Calculated properties

YIr2B2C (space group I4/mmm) was studied in MS2, where its heat of formation equals -0.53 eV atom⁻¹.
Within r2SCAN meta-GGA, ordered In0.75Ga0.25P (space group R-3m, #166) is found to have a heat of formation of -0.07 eV atom⁻¹.